| Compound | Symmetry | Method | Reflectance (450 nm) [%] | Reflectance (550 nm) [%] | Reflectance (633 nm) [%] | Reflectance (650 nm) [%] |
|---|---|---|---|---|---|---|
| MoTa$_{4}$Hf | C2/m | r²SCAN | 47 | 51 | 57 | 59 |